We ran r²SCAN+rVV10 on AlO(NO3) (space group Pbca) and found that its volume is 11.3 Å³/atom.
When triclinic Ni28Si42N (space group P1) (nonmagnetic calculation) is calculated with r²SCAN, the volume is 12.8 Å³/atom.